Calculations on hcp zinc (space group P6_3/mmc) with PBE yield a volume of the conventional unit cell (2 atoms) of 30.71 Å³.